the RPA on a reaction (on r²SCAN's orbitals, with some energies from r²SCAN) predicts that ZrIr2Pt (P4/mmm) (reaction: uptake_N2) (remark: from its rivals) has a RPA energy release (−ΔE) for the N₂ uptake reaction of 1.03 eV per molecule.